First-principles data

formula, symmetry, functional, harmonic heat capacity at 298 K by r2SCAN [J/(mol K)]
CuMgCdInSe4, I-4, "r²SCAN+rVV10, harmonic, at constant volume", 189.6